DFT results

Q: What does SOGGA give for Co2 Ga1 Ru1 [Fm-3m, cubic]?
A: The unit-cell volume is 191.6 Å³ and the number of atoms in the cell is 16.

Q: What does rev-vdW-DF2 give for Ag3Cu [P4/mmm]?
A: The unit cell volume is 63.37 Å³ and the number of atoms in the cell is 4.

Q: What does rev-vdW-DF2 give for S2 Sb2 Te1 [C2/m, monoclinic]?
A: The unit-cell volume is 276.3 Å³, the number of atoms in the cell is 10 and the volume per atom is 27.63 Å³.

Q: What does SevenNet-0 (machine-learned potential) give for ZrNb5N6 [Cmmm]?
A: The unit-cell volume (24 atoms) is 276.1 Å³.

Q: What does r2SCAN+D3(BJ) give for Ca2 Cu2 Ga1 [C2/c, monoclinic]?
A: The cell volume V (20 atoms) is 398.4 Å³ and the volume per atom is 19.92 Å³.

Task: estimate the PET-OMat-S (machine-learned potential) result for Ca4SnTe5 [I4/mmm].
Answer: unit cell volume (Z = 2) 657.2 Å³

Task: estimate the r2SCAN result for F8 Pt1 Sb1 [P-1, triclinic].
Answer: volume of the unit cell (Z = 1) 147.5 Å³

Task: estimate the LDA result for Pb3 Si3 Sn2 [Pm, monoclinic].
Answer: conventional cell volume 228.3 Å³ and number of atoms in the cell 8